monoclinic ReV2NbZr2 (C2/m, monoclinic) | GGA-PBE | unit cell volume (12 atoms) 214.1 Å³
Pt (Im-3m) | GGA-PBEsol | unit cell volume 30.38 Å³ | number of atoms in the cell 2 | volume per atom 15.19 Å³
tetragonal Pd2NaSi2 (I4/mmm, tetragonal) | r²SCAN | unit cell volume (Z = 2) 169.4 Å³
monoclinic InSbSeTe2 (C2/m, monoclinic) | LDA | unit cell volume 577.0 Å³ | number of atoms in the cell 20